Simulation summary

DFT-r2SCAN gives Cu2Nb3Se6 (space group Cmc21) a bulk resistivity times mean free path along the axis where the product is largest of 58.0 ×10⁻¹⁶ Ω m².

DFT-r2SCAN gives Ti4Ir3Pd (space group Pmma, No. 51) a bulk resistivity times mean free path along the axis where the product is largest of 18.7 ×10⁻¹⁶ Ω m².

DFT-r2SCAN gives Sr2AuIn (space group P21/m, No. 11) a bulk resistivity times mean free path along the axis where the product is largest of 54.5 ×10⁻¹⁶ Ω m².

DFT-r2SCAN predicts that Sr2Pd3AgSn4 (space group P-4m2) has a bulk resistivity times mean free path along the axis where the product is largest of 31.6 ×10⁻¹⁶ Ω m².